Calculated properties

Within HSE06, Bi1 Lu3 Mo2 O12 in P2/c (temperature: 300) is found to have a κ_L along c at 300 K (HSE06, phonon BTE) of 2.34 W m-1 K-1.
Ca1 O8 Te3 in C2/c (temperature: 300) was studied in HSE06, where its κ_L along c at 300 K (HSE06, phonon BTE) equals 5.54 W m-1 K-1.
gallium nitride (temperature: 300) was studied in HSE06, where its κ_L along c at 300 K (HSE06, phonon BTE) equals 232.57 W m-1 K-1. In the lab, it shows a thermal conductivity of 200 W/(m K) (along c).
Within HSE06, delafossite LaCuO₂ in R3̄m (temperature: 300, grain: 50) is found to have a κ_L along c at 300 K (HSE06, phonon BTE) of 25.32 W m-1 K-1.